Simulation summary

| Compound | Space group | Theory | Remark | Result |
|---|---|---|---|---|
| SrGeSe3 | R32 | DFT (r2SCAN) | - | unit cell volume (hexagonal axes, Z = 6) 835.7 Å³; volume per atom 27.86 Å³ |
| RhCuAl2 | P63mc | DFT (r2SCAN) | - | cell volume (8 atoms) 114.2 Å³ |
| IrCo6Ni5 | Cmmm | DFT (r2SCAN) | - | cell volume (24 atoms) 265.0 Å³; volume per atom 11.04 Å³ |
| Mn(OH)F | R3m | r2SCAN+U+rVV10 | - | unit cell volume (hexagonal axes, 12 atoms) 134.4 Å³ |
| Ca2N (calcium subnitride) | R-3m | DFT-PBEsol | - | volume of the conventional unit cell (hexagonal axes, 9 atoms) 208.6 Å³ |
| BaSrNp2N6 | I222 | DFT (r2SCAN) | - | cell volume 308.6 Å³; number of atoms in the cell 20 |
| TaNb2Au3 | P4/mmm | DFT (r2SCAN) | - | unit-cell volume (6 atoms) 104.2 Å³ |
| Si3Ge2C3 | C2 | DFT-PBEsol | - | unit-cell volume (16 atoms) 211.6 Å³; volume per atom 13.23 Å³ |
| Hg3S2Se | R3m | DFT (r2SCAN) | - | conventional cell volume (hexagonal axes, 18 atoms) 489.5 Å³; volume per atom 27.19 Å³ |
| TiMo3 | P4/nmm | N12 | - | conventional cell volume (Z = 2) 123.5 Å³; volume per atom 15.43 Å³ |
| CuAgAl2O4 | P2/m | hybrid DFT (HSE06) | - | unit cell volume (Z = 1) 83.94 Å³ |
| GaInAsSb | P3m1 | MACE-MPA-0 (machine-learned potential) | - | unit cell volume 119.2 Å³; number of atoms in the cell 4 |
| CuZnAlAs2 | Pmmm | DFT (r2SCAN) | - | conventional cell volume (5 atoms) 97.61 Å³ |
| As4Se5 | P21 | r2SCAN+rVV10 | - | volume of the conventional unit cell 509.4 Å³; number of atoms in the cell 18; volume per atom 28.30 Å³ |
| LaAg2Au2 | C2/m | DFT (r2SCAN) | - | volume of the unit cell (Z = 2) 218.6 Å³; volume per atom 21.86 Å³ |
| vacancy-ordered double perovskite Cs2GeCl6 | Fm-3m | DFT-PBE | - | unit cell volume (Z = 4) 1190 Å³; volume per atom 33.06 Å³ |
| CrMoFe | Cmmm | DFT (r2SCAN) | doubtful | unit cell volume 156.2 Å³; number of formula units Z 4 |
| SrLa2Ga2ZrN6 | Cc | r2SCAN+rVV10 | - | cell volume (48 atoms) 710.9 Å³; volume per atom 14.81 Å³ |
| TlAl2 | P-3m1 | DFT-PBEsol | - | volume of the unit cell (3 atoms) 62.82 Å³ |
| Cd2SSe | R-3m | PW91 | - | unit cell volume (hexagonal axes) 266.5 Å³; number of formula units Z 3 |
| Cs2InScS4 | P-3m1 | DFT-PBEsol | - | cell volume V 203.9 Å³; number of formula units Z 1 |
| sulvanite Cu3NbTe4 | - | DFT (r2SCAN) | - | unit cell volume 212.2 Å³; number of formula units Z 1; volume per atom 26.53 Å³ |
| La2Th2Pu | Immm | r2SCAN+rVV10 | - | conventional cell volume 315.9 Å³; number of formula units Z 2 |
| PtCuAlAs | Pmn21 | DFT-PBE | - | unit-cell volume (8 atoms) 127.5 Å³ |
| V12IrSn3 | Pmmm | DFT (r2SCAN) | - | conventional cell volume 237.1 Å³; number of atoms in the cell 16 |
| AuAs2 | Pa-3 | DFT (r2SCAN) | - | cell volume V (12 atoms) 244.6 Å³ |
| KSrP | Pnma | DFT (r2SCAN) | - | unit-cell volume 382.6 Å³; number of formula units Z 4; volume per atom 31.88 Å³ |
| Rh2IrH2 | I4/mmm | DFT-PBEsol | - | conventional cell volume 91.90 Å³; number of formula units Z 2; volume per atom 9.190 Å³ |
| Ba2RuNbO6 | P4/mmm | DFT-PBEsol | - | unit cell volume 130.6 Å³; number of formula units Z 1 |
| ZnSnN2 (zinc tin nitride) | P3m1 | DFT (r2SCAN) | - | unit cell volume 54.51 Å³; number of atoms in the cell 4; volume per atom 13.63 Å³ |
| WC-type zirconium monotelluride | - | DFT-PBEsol | - | unit-cell volume (2 atoms) 46.65 Å³; volume per atom 23.33 Å³ |
| TiO2 (titanium(IV) oxide) | Cmc21 | MACE-MPA-0 (machine-learned potential) | - | unit cell volume (24 atoms) 597.2 Å³ |